Compound & Space group & Method & Result \\
\hline
monoclinic CaHfGe₂O₇ & C2, monoclinic & r2SCAN shifted to the HSE06 gap & n(589 nm) at 18° from c 1.78; n (E ∥ b, λ = 589 nm) 1.81; refractive index at 589 nm for light polarized at 30° to a 1.82 \\
orthorhombic TlCaZrF₇ & Cmcm, orthorhombic & r2SCAN shifted to the HSE06 gap & refractive index at 589 nm for light polarized along a 1.60; n (E ∥ b, λ = 589 nm) 1.61; index of refraction for c-polarized light (589 nm) 1.60 \\
tetragonal MgMnUO₆ & P4₂nm, tetragonal & r2SCAN+U shifted to the HSE06 gap & no(589 nm) 2.47; index of refraction for c-polarized light (589 nm) 2.56 \\
KNa2TiCl6 & P1 & r2SCAN+U+rVV10 shifted to the HSE06 gap & RI at 589 nm (vibration direction 64° from b) 1.70; n(589 nm) at 19° from c 1.72; refractive index at 589 nm for light polarized at 29° to a 1.72 \\
monoclinic Na₂BaSi₂O₆ & P2₁, monoclinic & r2SCAN shifted to the HSE06 gap & n (E ∥ b, λ = 589 nm) 1.61; refractive index at 589 nm for light polarized at 19° to a 1.61; n(589 nm) at 21° from c 1.63 \\
BaSrHgSb2 & Cmc21 & r2SCAN+rVV10 shifted to the HSE06 gap & refractive index at 589 nm for light polarized along a 4.62; n (E ∥ b, λ = 589 nm) 4.31; index of refraction for c-polarized light (589 nm) 4.24 \\
monoclinic C₁₄H₁₈ & P2₁/c, monoclinic & r2SCAN+rVV10 shifted to the HSE06 gap & n (E ∥ b, λ = 589 nm) 1.66; refractive index at 589 nm for light polarized at 35° to a 1.67; n(589 nm) at 13° from c 1.83 \\
tetragonal FrInO₂ & I4̄2d, tetragonal & r2SCAN shifted to the HSE06 gap & no(589 nm) 1.96; index of refraction for c-polarized light (589 nm) 1.93 \\
triclinic KPb₂CuF₈ & P1̄, triclinic & r2SCAN shifted to the HSE06 gap & RI at 589 nm (vibration direction 33° from b) 0.57; refractive index at 589 nm for light polarized at 45° to a 1.38; n(589 nm) at 43° from c 1.69 \\
orthorhombic NaSc(SeO₃)₂ & Pnma, orthorhombic & r2SCAN shifted to the HSE06 gap & refractive index at 589 nm for light polarized along a 1.79; n (E ∥ b, λ = 589 nm) 1.91; index of refraction for c-polarized light (589 nm) 1.87 \\
rhombohedral Li₂TlYBr₆ & R3, rhombohedral & r2SCAN shifted to the HSE06 gap + SOC & no(589 nm) 2.00; index of refraction for c-polarized light (589 nm) 1.97 \\
Gd2SiO4(CO3) & P-1 & r2SCAN shifted to the HSE06 gap & n(589 nm) at 17° from c 1.73; RI at 589 nm (vibration direction 38° from b) 1.80; refractive index at 589 nm for light polarized at 48° to a 1.81 \\